| crystal | symmetry | case | functional | frequency of the lowest Γ-point optical mode (negative values denote imaginary frequencies) [cm-1] |
|---|---|---|---|---|
| ordered In2S0.5Se0.5 | C2/m, no. 12 | - | vdW-DF-cx | 33.91 |
| Al5P3Sb2 | R3m | -4.5% biaxial strain in the (10-10) plane, other dimensions held | GGA-PBEsol | 24.47 |
| BiGa3Te6 | R3m, no. 160 | - | rVV10 | -47.04 |
| WPtAl | P4/nmm, no. 129 | - | EAM (force field) | 50.45 |
| ScSnIO6 | P312, no. 149 | - | GGA-PBEsol | 74.17 |
| Ni2GeO4 | Fd-3m, no. 227 | at 4 GPa | HSE | 170.8 |
| WP2 | C2/m, no. 12 | +1.5% biaxial strain in the (100) plane | GGA-PBEsol | 132.8 |
| TiAl2Si2 | P-3m1 | - | PET-MAD-S 1.6 (machine-learned potential) | 169.0 |
| Zr3Au2Cd | P4/mmm, no. 123 | - | PET-OMat-S (machine-learned potential) | 54.46 |
| Ti4RhAu3 | I4/mmm, no. 139 | - | r²SCAN | 44.09 |
| Co2NiSi3P6 | C2, no. 5 | - | GGA-PBEsol | 52.62 |
| AcCuSeO6 | P312, no. 149 | - | r²SCAN | 103.1 |